First-principles data

Calculations on intermetallic Cu₂Au₇ in P3̄1m, no. 162 with EAM (force field) yield a unit cell volume of 143.5 Å³, a number of atoms in the cell of 9 and a volume per atom of 15.94 Å³. With LDA, we obtain for InGeSb₂ in R3̄m, no. 166 a volume of the unit cell (hexagonal axes) of 299.7 Å³ and a number of formula units Z of 3. Calculations on Ba₂Pd₆AgSb (barium palladium silver antimonide) in C2/m, no. 12 with r2SCAN yield a volume of the unit cell of 466.4 Å³, a number of atoms in the cell of 20 and a volume per atom of 23.32 Å³. Calculations on B2 nitinol with PBEsol yield a volume of the unit cell (2 atoms) of 26.18 Å³ and a volume per atom of 13.09 Å³. Calculations on intermetallic Zr₂NiPt in Pmc2₁, no. 26 with HSE03 yield a unit cell volume of 142.9 Å³ and a number of formula units Z of 2. Calculations on K₂Pr₂IrO₇ (potassium praseodymium iridium oxide) in R3̄c, no. 167 with r2SCAN yield a volume of the unit cell (hexagonal axes, 72 atoms) of 1077 Å³. Calculations on SrYPb4 in I-4m2 with HISS yield a cell volume (12 atoms) of 398.5 Å³ and a volume per atom of 33.21 Å³. With HISS, we obtain for intermetallic Y₂ZnGa₃Al₄ in P4̄m2, no. 115 a unit cell volume of 188.9 Å³ and a number of atoms in the cell of 10. With LDA, we obtain for tin disulfide in Fd3̄m, no. 227 a conventional cell volume of 1071 Å³ and a number of formula units Z of 16. With PET-OMat-S (machine-learned potential), we obtain for intermetallic MgIr₂Ga in P4/mmm, no. 123 a unit cell volume of 57.93 Å³ and a number of atoms in the cell of 4. Calculations on CdCl2-type nickel chloride with LAK yield a cell volume V (hexagonal axes, Z = 3) of 188.0 Å³. With r2SCAN+rVV10, we obtain for hafnium nitride in P6₃/mmc, no. 194 a unit cell volume (Z = 2) of 46.12 Å³ and a volume per atom of 11.53 Å³.